First-principles data

When La<sub>3</sub>CoO<sub>6</sub> (space group Cmc2<sub>1</sub>) (absolute temperature 300 K) is calculated with r2SCAN+U, the median free path (heat carriers) is 42 nm, the median speed (heat carriers) is 2.5 km/s and the median lifetime (heat carriers) is 12 ps.